DFT results

CoSc2As in Amm2, no. 38; PBEsol+DMFT; γ 9.088 mJ/(mol K²)
ZrWCrC in P-6m2; PBEsol+DMFT; γ 12.056 mJ/(mol K²)
B2 cobalt aluminide (CoAl); PBEsol+DMFT; γ 2.110 mJ/(mol K²)
NiCo4Ir in C2, no. 5; PBEsol+DMFT; γ 61.02 mJ/(mol K²)
ScVB4 in P6/mmm; PBEsol+DMFT; γ 3.612 mJ/(mol K²)
Ti4As5 in I4/m, no. 87; PBEsol+DMFT; γ 9.594 mJ/(mol K²)
CoW in R-3m, no. 166; PBEsol+DMFT; γ 8.336 mJ/(mol K²)
Ni5Li in P-62m, no. 189; PBEsol+DMFT; γ 91.26 mJ/(mol K²)